Simulation summary

Compound; Symmetry; Theory; Result
barium strontium calcium oxide (Ba2SrCaO4); P2/m, monoclinic; DFT (r2SCAN); "highest phonon frequency 463 cm-1; highest longitudinal phonon frequency at gamma 463 cm-1; mean phonon frequency 198 cm-1; Debye temperature of the mean phonon frequency 381 K; widest phonon gap 0 cm-1; zero point energy 36.9 meV/atom"
intermetallic Pd2Ag13; P-1, triclinic; DFT (r2SCAN); energy of formation -0.04 eV/atom